Formula & Symmetry & Functional & Result \\
\hline
AlAsMg$_2$N$_4$ & I$\bar{4}$ & r²SCAN+rVV10 & conventional cell volume (Z = 2) 183.5 Å³ \\
CsN3O4 & Pca21 & DFT-r2SCAN & unit cell volume 1053 Å³; number of atoms in the cell 64 \\
CaMn2O4 & Pbcm & revTPSS & unit cell volume 303.5 Å³; number of formula units Z 4; volume per atom 10.84 Å³ \\
PbTe$_2$Zn & P$\bar{4}$m2 & DFT-r2SCAN & volume of the conventional unit cell (8 atoms) 293.9 Å³; volume per atom 36.74 Å³ \\
CsHgMoS$_4$ & F$\bar{4}$3m & DFT-PBEsol & unit-cell volume 1325 Å³; number of formula units Z 4 \\
Sc2RuBi & P4/mmm & DFT-PBEsol & unit cell volume (4 atoms) 82.14 Å³ \\
Zr3Sc & Pm-3m & DFT-r2SCAN & cell volume V 93.86 Å³; number of atoms in the cell 4 \\
Al2Cu2Te2SeS & #1 & HISS & cell volume 188.0 Å³; number of formula units Z 1 \\
NdTa3O9 & P21/m & DFT-r2SCAN & unit cell volume (26 atoms) 334.9 Å³ \\
Cd5Se2Te3 & Cm & Stillinger-Weber (force field) & conventional cell volume 626.7 Å³; number of formula units Z 2 \\
AlMgY & Imma & DFT-HSE06 & unit cell volume 273.4 Å³; number of atoms in the cell 12 \\
MgPb$_7$SSe$_7$ & P3m1 & DFT-r2SCAN & cell volume V (16 atoms) 550.6 Å³ \\
Ga$_3$Ir$_3$NbTa$_2$ & Amm2 & PET-MAD-S 1.6 (machine-learned potential) & cell volume 278.5 Å³; number of atoms in the cell 18; volume per atom 15.47 Å³ \\
Ba$_3$SSe$_2$ & Immm & DFT-r2SCAN & volume of the unit cell (Z = 2) 425.7 Å³; volume per atom 35.47 Å³ \\
CdCsSmTe$_3$ & Cmcm & HSE06+D3 & unit cell volume (24 atoms) 854.4 Å³ \\
IrNb$_2$O$_8$Ta & Imm2 & DFT-r2SCAN & unit cell volume (Z = 2) 278.6 Å³; volume per atom 11.61 Å³ \\
AgCu$_2$ & P$\bar{3}$m1 & DFT (LDA) & unit cell volume 38.58 Å³; number of atoms in the cell 3; volume per atom 12.86 Å³ \\
Al$_4$AsB$_2$Sb$_5$ & P3m1 & DFT-r2SCAN & unit cell volume (12 atoms) 295.2 Å³; volume per atom 24.60 Å³ \\
Sb4N6O & Pnnm & r²SCAN+D4 & cell volume 464.1 Å³; number of formula units Z 2 \\
CoNiPtW & Pmmm & DFT-PBEsol & conventional cell volume 50.75 Å³; number of atoms in the cell 4 \\
LaAg3Zn2 & P6/mmm & HSEsol & unit cell volume 117.9 Å³; number of atoms in the cell 6 \\
BeCu$_2$ & P$\bar{3}$m1 & DFT-r2SCAN & volume of the conventional unit cell (Z = 1) 31.08 Å³; volume per atom 10.36 Å³ \\
La$_2$P$_2$Pt & P6$_3$/mmc & DFT-PBEsol & unit cell volume (Z = 2) 229.8 Å³; volume per atom 22.98 Å³ \\
BaEu$_2$O$_5$Zn & Pnma & DFT-PBEsol & unit cell volume (36 atoms) 509.0 Å³ \\